Calculated properties

DFT (r2SCAN) gives tetragonal Mg₂Ni₂Cu (space group #127) a mean Bader charge (Mg) of 1.56 e, a mean Bader charge (Ni) of -1.25 e and a mean Bader charge (Cu) of -0.62 e.

r²SCAN+rVV10 gives C15H13FN2S (space group P-1) a mean Bader charge (C) of 0.15 e, a mean Bader charge (H) of 0.07 e, a mean Bader charge (N) of -1.30 e, a mean Bader charge (S) of 0.14 e and a mean Bader charge (F) of -0.70 e.

r²SCAN+U predicts that rock-salt NiO has a mean Bader charge (Ni) of 1.30 e and a mean Bader charge (O) of -1.30 e.

DFT (r2SCAN) gives orthorhombic V₃Ru (space group #63) a mean Bader charge (V) of 0.54 e and a mean Bader charge (Ru) of -1.62 e.

r²SCAN+rVV10 predicts that Sr2HgO2I2 (space group C2/m) has a mean Bader charge (Sr) of 1.59 e, a mean Bader charge (Hg) of 0.78 e, a mean Bader charge (O) of -1.25 e and a mean Bader charge (I) of -0.74 e.

DFT (r2SCAN) predicts that monoclinic LiPb₂B₅O₁₀ (space group #11) has a mean Bader charge (Li) of 0.90 e, a mean Bader charge (Pb) of 1.49 e, a mean Bader charge (B) of 2.42 e and a mean Bader charge (O) of -1.60 e.

DFT (r2SCAN) predicts that monoclinic Ni₂RhCu₅ (space group #12) has a mean Bader charge (Ni) of 0.01 e, a mean Bader charge (Rh) of -0.35 e and a mean Bader charge (Cu) of 0.06 e.

r²SCAN+rVV10 gives monoclinic SrCaNi (space group #11) a mean Bader charge (Sr) of 0.88 e, a mean Bader charge (Ca) of 0.78 e and a mean Bader charge (Ni) of -1.66 e.

r²SCAN+rVV10 gives triclinic C₁₂H₁₁NO₃ (space group #2) a mean Bader charge (C) of 0.30 e, a mean Bader charge (H) of 0.12 e, a mean Bader charge (O) of -1.21 e and a mean Bader charge (N) of -1.30 e.

DFT (r2SCAN) predicts that monoclinic Na₃Bi₂MnS₆ (space group #12) has a mean Bader charge (Na) of 0.86 e, a mean Bader charge (Bi) of 1.38 e, a mean Bader charge (Mn) of 1.38 e and a mean Bader charge (S) of -1.12 e.

DFT (r2SCAN) gives FePtAl2 (space group Fm-3m) a mean Bader charge (Fe) of -0.78 e, a mean Bader charge (Pt) of -3.29 e and a mean Bader charge (Al) of 2.04 e.

DFT (r2SCAN) predicts that orthorhombic La₃MgPt₂AuIn₂ (space group #38) has a mean Bader charge (La) of 1.48 e, a mean Bader charge (Mg) of 1.43 e, a mean Bader charge (Pt) of -1.91 e, a mean Bader charge (Au) of -1.86 e and a mean Bader charge (In) of -0.09 e.

DFT (r2SCAN) gives hexagonal Zr₆CrIn₂ (space group #189) a mean Bader charge (Zr) of 0.81 e, a mean Bader charge (Cr) of -1.73 e and a mean Bader charge (In) of -1.57 e.

DFT (r2SCAN) predicts that tetragonal Rh₂HfAl (space group #139) has a mean Bader charge (Rh) of -1.63 e, a mean Bader charge (Hf) of 1.73 e and a mean Bader charge (Al) of 1.54 e.

DFT (r2SCAN) gives tetragonal Ca₃AuIn₂ (space group #123) a mean Bader charge (Ca) of 1.33 e, a mean Bader charge (Au) of -1.56 e and a mean Bader charge (In) of -1.22 e.

DFT (r2SCAN) gives orthorhombic ZrTi₅Nb₂ (space group #42) a mean Bader charge (Zr) of 0.25 e, a mean Bader charge (Ti) of 0.44 e and a mean Bader charge (Nb) of -1.22 e.

DFT (r2SCAN) predicts that MgZnAl2 (space group I-4m2) has a mean Bader charge (Mg) of 1.55 e, a mean Bader charge (Zn) of -0.84 e and a mean Bader charge (Al) of -0.36 e.

DFT (r2SCAN) gives Sc5Ge2 (space group C2/c) a mean Bader charge (Sc) of 1.06 e and a mean Bader charge (Ge) of -2.65 e.

DFT (r2SCAN) predicts that HfNiP (space group P-6m2) has a mean Bader charge (Hf) of 1.81 e, a mean Bader charge (Ni) of -0.64 e and a mean Bader charge (P) of -1.17 e.

DFT (r2SCAN) gives CrMn2Si6 (space group C222) a mean Bader charge (Cr) of 0.44 e, a mean Bader charge (Mn) of 0.17 e and a mean Bader charge (Si) of -0.13 e.

r²SCAN+U gives CeFe2F8 (space group Cm) a mean Bader charge (Ce) of 2.41 e, a mean Bader charge (Fe) of 1.88 e and a mean Bader charge (F) of -0.77 e.

r²SCAN+rVV10 predicts that C6H24I2N4O2 (space group P21/c) has a mean Bader charge (C) of 0.32 e, a mean Bader charge (H) of 0.27 e, a mean Bader charge (O) of -1.26 e, a mean Bader charge (N) of -1.13 e and a mean Bader charge (I) of -0.70 e.

DFT (r2SCAN) gives tetragonal LaCo₂C₂ (space group #139) a mean Bader charge (La) of 1.51 e, a mean Bader charge (Co) of 0.44 e and a mean Bader charge (C) of -1.19 e.

r²SCAN+rVV10 predicts that monoclinic Na₃Sr₂PaS₆ (space group #12) has a mean Bader charge (Na) of 0.87 e, a mean Bader charge (Sr) of 1.51 e, a mean Bader charge (Pa) of 2.37 e and a mean Bader charge (S) of -1.33 e.

DFT (r2SCAN) predicts that NiPtCu (space group I4mm) has a mean Bader charge (Ni) of 0.23 e, a mean Bader charge (Pt) of -0.41 e and a mean Bader charge (Cu) of 0.19 e.

DFT (r2SCAN) gives ScPtIn (space group Pnma) a mean Bader charge (Sc) of 1.63 e, a mean Bader charge (Pt) of -1.87 e and a mean Bader charge (In) of 0.24 e.

r²SCAN+rVV10 predicts that triclinic C₁₆H₁₇BrClNO₂ (space group #2) has a mean Bader charge (C) of 0.16 e, a mean Bader charge (H) of 0.09 e, a mean Bader charge (O) of -1.21 e, a mean Bader charge (N) of -1.27 e, a mean Bader charge (Br) of -0.11 e and a mean Bader charge (Cl) of -0.29 e.

DFT (r2SCAN) predicts that monoclinic NiRh₂Se₄ (space group #12) has a mean Bader charge (Ni) of 0.63 e, a mean Bader charge (Rh) of 0.32 e and a mean Bader charge (Se) of -0.32 e.

DFT (r2SCAN) gives triclinic Sr₂FeN₂ (space group #2) a mean Bader charge (Sr) of 1.41 e, a mean Bader charge (Fe) of 0.59 e and a mean Bader charge (N) of -1.71 e.

DFT (r2SCAN) predicts that hexagonal Ti₆CoIn₂ (space group #189) has a mean Bader charge (Ti) of 0.92 e, a mean Bader charge (Co) of -2.41 e and a mean Bader charge (In) of -1.56 e.

DFT (r2SCAN) predicts that Cu3Sn (space group I4/mmm) has a mean Bader charge (Cu) of -0.07 e and a mean Bader charge (Sn) of 0.21 e.

DFT (r2SCAN) gives rhombohedral PdAu₂ (space group #166) a mean Bader charge (Pd) of 0.04 e and a mean Bader charge (Au) of -0.02 e.